molybdenite (MoS2) in P6_3/mmc, #194, Re_Mo-N_S complex by HSE → total magnetic moment in charge state 0 0 Bohr magnetons
HfZrO4 in Pc, #7, Y_Hf-Ta_Hf complex, chemically ordered alloy by HSE → total magnetic moment in charge state +1 1 Bohr magnetons, total magnetic moment in charge state 0 0 Bohr magnetons, total magnetic moment in charge state -1 1 Bohr magnetons
ZnSe, H_i-Al_Zn complex by HSE → total magnetic moment in charge state +2 0 Bohr magnetons, total magnetic moment in charge state 0 0 Bohr magnetons
GaP, O_P-O_P complex by HSE → total magnetic moment in charge state +2 0 Bohr magnetons, total magnetic moment in charge state -2 0 Bohr magnetons
α-quartz SiO2, F_O-B_Si complex by HSE (remark: B_Si–F_O(-2) has rearranged away from the named sites) → total magnetic moment in charge state -2 0 Bohr magnetons
anatase TiO2, V_O by HSE → total magnetic moment in charge state +2 0 Bohr magnetons
α-Al2O3, V_Al-F_O complex by HSE (remark: the host may rearrange around F_O–v_Al(+2); another spin is within 0.1 eV) → total magnetic moment in charge state +2 2 Bohr magnetons
C in Fd-3m, Si on C's site next to interstitial H by HSE (remark: Si_C–H_i(0) is lower with its parts further apart) → total magnetic moment in charge state 0 1 Bohr magnetons
AlN, V_Al-S_N complex by HSE (remark: S_N–v_Al can rearrange into a lower defect; another spin is within 0.1 eV) → total magnetic moment in charge state +1 3 Bohr magnetons
4H-SiC, C_Si-As_Si complex by HSE → total magnetic moment in charge state +1 0 Bohr magnetons
zinc-blende SiGe, V_Ge-C_Si complex, chemically ordered alloy by HSE (remark: C_Si–v_Ge(0) can rearrange into a lower defect; another spin is within 0.1 eV) → total magnetic moment in charge state 0 0 Bohr magnetons
β-Si3N4 in P6_3/m, #176, Mg_Si-Mg_Si complex by HSE (remark: the host may rearrange around Mg_Si–Mg_Si(0)) → total magnetic moment in charge state 0 2 Bohr magnetons
Ge, Sb_Ge by HSE → total magnetic moment in charge state +1 0 Bohr magnetons
HfO2 in Pca2_1, #29, La_Hf by HSE (remark: the host may rearrange around La_Hf(+2); another spin is within 0.1 eV) → total magnetic moment in charge state +2 3 Bohr magnetons
InGaZnO4 in P2/m, #10, F_i-F_i complex, chemically ordered alloy by HSE → total magnetic moment in charge state 0 0 Bohr magnetons, total magnetic moment in charge state -2 0 Bohr magnetons
cubic Sc2O3, Si_Sc by HSE → total magnetic moment in charge state +1 0 Bohr magnetons, total magnetic moment in charge state -1 0 Bohr magnetons
Si, Sn_Si-Ge_Si complex by HSE → total magnetic moment in charge state 0 0 Bohr magnetons
hexagonal BN, V_N-Be_B complex by HSE → total magnetic moment in charge state +2 0 Bohr magnetons, total magnetic moment in charge state 0 0 Bohr magnetons, total magnetic moment in charge state -1 1 Bohr magnetons, total magnetic moment in charge state -2 0 Bohr magnetons
2H-WSe2 in P63/mmc, Ta on W's site next to a vacancy of W by HSE (remark: another spin is within 0.1 eV) → total magnetic moment in charge state 0 3 Bohr magnetons, total magnetic moment in charge state -1 2 Bohr magnetons, total magnetic moment in charge state -2 3 Bohr magnetons
sinoite (Si2N2O), H_i-O_N complex by HSE (remark: the host may rearrange around O_N–H_i(-2)) → total magnetic moment in charge state -2 0 Bohr magnetons
GaAs, V_As-Mg_Ga complex by HSE → total magnetic moment in charge state +2 0 Bohr magnetons, total magnetic moment in charge state 0 0 Bohr magnetons, total magnetic moment in charge state -1 1 Bohr magnetons, total magnetic moment in charge state -2 0 Bohr magnetons
HfSiO4 in I41/amd, Si on Hf's site next to Y on Hf's site by HSE (remark: the host may rearrange around Si_Hf–Y_Hf(+1)) → total magnetic moment in charge state +1 2 Bohr magnetons
monoclinic Ga2O3, Si_Ga-S_O complex by HSE (remark: S_O–Si_Ga(+5) has rearranged away from the named sites; S_O–Si_Ga(+5) may not be converged; the host may rearrange around S_O–Si_Ga(+5)) → total magnetic moment in charge state +5 0 Bohr magnetons
rhombohedral LaAlO3 in R-3c, #167, V_O-F_O complex by HSE → total magnetic moment in charge state +3 0 Bohr magnetons, total magnetic moment in charge state +2 1 Bohr magnetons, total magnetic moment in charge state +1 0 Bohr magnetons
zinc-blende ZnS in F-43m, #216, H_i-H_i complex by HSE → total magnetic moment in charge state +2 0 Bohr magnetons, total magnetic moment in charge state 0 0 Bohr magnetons
GaN, V_Ga-Be_Ga complex by HSE (remark: Be_Ga–v_Ga(+2) can rearrange into a lower defect; the host may rearrange around Be_Ga–v_Ga(+2); Be_Ga–v_Ga can rearrange into a lower defect) → total magnetic moment in charge state +2 2 Bohr magnetons
InP, Si_In-Be_In complex by HSE → total magnetic moment in charge state 0 0 Bohr magnetons
CdTe, As_Te-As_Te complex by HSE → total magnetic moment in charge state +2 0 Bohr magnetons, total magnetic moment in charge state -2 0 Bohr magnetons
monoclinic ZrO2 in P2_1/c, #14, Ga_Zr-F_O complex by HSE (remark: the host may rearrange around F_O–Ga_Zr(+2)) → total magnetic moment in charge state +2 2 Bohr magnetons